Calculated properties

With r2SCAN, we obtain for Fe₂IrH (space group P-3m1) a magnetization M of 0.00 μB per atom.
With r2SCAN, we obtain for LuCl3 (space group P63/mmc) a magnetization M of 0.00 μB per atom.
With LDA, we obtain for NaLaVO₄ (space group I4mm) a magnetization M of 0.11 μB per atom.
With r²SCAN+rVV10, we obtain for Cs₂NaTlBr₆ (space group Fm-3m) a magnetization M of 0.00 μB per atom.
With r2SCAN, we obtain for Li₈B₂O₇ (space group P2) a magnetization M of 0.00 μB per atom.
Calculations on Hf₄SbTe₃ (space group P-6m2) with rev-vdW-DF2 yield a magnetization M of 0.00 μB per atom.
With r²SCAN+rVV10, we obtain for Ca2Tl5N (space group P-3m1) a magnetization M of 0.00 μB per atom.
Calculations on Ca₂YTaO₆ (space group P2₁/c) with PBE yield a magnetization M of 0.00 μB per atom.
With r2SCAN, we obtain for Ba₂EuO₃ (space group P-3m1) a magnetization M of 0.00 μB per atom.
Calculations on MgMn₂Bi₂ (space group P-3m1) with r2SCAN yield a magnetization M of 0.00 μB per atom.
Calculations on MgNb₃S₆ (space group R-3) with r2SCAN yield a magnetization M of 0.00 μB per atom.
With r2SCAN, we obtain for Co2(CN2)3 (space group R-3c) a magnetization M of 0.00 μB per atom.